DFT results

BEEF-vdW predicts that In6Pd (#123) has a theoretical bandgap of 0.00 eV.

hybrid DFT (HSE06) predicts that MnCdMgF6 (#163) has a theoretical bandgap of 4.38 eV.

DFT (r2SCAN) predicts that MnSrPoO6 (#149) has an average on-site plus induced spin moment μs per Mn of 3 Bohr magnetons.

HSE06+BSE gives Y2MgF8 (#12) (+3% [010] uniaxial strain, lateral dimensions fixed) an EB of the lowest-lying direct exciton of 2.269 eV, a spectral position of the lowest-energy bright exciton of 7.537 eV and a n at 589 nm including e–h interaction of 1.580.

DFT (r2SCAN) gives ScAuSrS3 (#62) a m*h,b of 0.42 m₀, a hole effective mass along [001] of 2.9 m₀ and a mh* along a of 5.7 m₀.

hybrid DFT (HSE06) predicts that VMg5O6 (#12) has a theoretical lowest direct bandgap of 3.33 eV, a mass density of 3.94 g/cm3 and an E_hull (compound itself excluded from the hull) of 10 meV per atom.

r²SCAN+rVV10 gives Sr2Ge2Sb (P4/mbm) a ρ × λ (worst axis) of 37.1 ×10⁻¹⁶ Ω m².

r²SCAN+rVV10 predicts that the 121Sb Mössbauer effect in Ba3SbBO3 (#194) has an isomer shift (IS) at the Sb site relative to InSb of 1.37 mm/s, a quadrupole coupling eQV_zz at the Sb site of 0.02 mm/s, an electric field gradient (EFG) Vzz at antimony nuclei of -0.051 ×10²¹ V/m² and an asymmetry parameter of the electric field gradient at Sb of 0.00.

DFT (r2SCAN) gives Al3RhGd3Ge2 (#189) a NN Rh–Al separation of 2.66 Å, a NN Al–Ge separation of 2.78 Å and a NN Gd–Rh separation of 2.89 Å.

r²SCAN with spin–orbit coupling gives MgCu2SiTe4 (#121) (remark: The undoped crystal's own electrons and holes change the coefficient by 10 μV/K or more up to 10¹⁸ per cm³ at 900 K, and the second set's often at heavier doping and lower temperature too. Those values hang on the gap, and on giving electrons and holes the same relaxation time. r2SCAN usually makes a gap too narrow. HSE06 gives these bands a gap of 1.37 eV) a σa/τ (undoped, 600 K) of 0.0011 ×10¹⁸ per Ω m s, a σa/τ (undoped, 900 K) of 0.036 ×10¹⁸ per Ω m s, an intrinsic c-axis conductivity per unit relaxation time (σc/τ) at T = 600 K of 0.00083 ×10¹⁸ per Ω m s and an intrinsic c-axis conductivity per unit relaxation time (σc/τ) at T = 900 K of 0.026 ×10¹⁸ per Ω m s.

DFT (r2SCAN) predicts that Ga5FeHf (#123) (-3.6% [100] uniaxial strain, lateral dimensions fixed) has a min. optical phonon freq. at Γ (imag. as negative) of 99.51 cm⁻¹.

DFT (r2SCAN) predicts that Tb(SO4)F·H2O (P21/c) has a hole effective mass at 2° from the a axis of 5.3 m₀, a m*h,b of 8.6 m₀ and a hole effective mass at 2° from the c* axis of 21 m₀.